Calculated properties

Crystal; Symmetry; Functional; Result
MgY2Ni4Si3; P-4m2; DFT (PBEsol); "cell volume V 151.4 Å³; number of atoms in the cell 10"
hexagonal Gd2O2S; -; SevenNet-0 (machine-learned potential); cell volume V (5 atoms) 86.99 Å³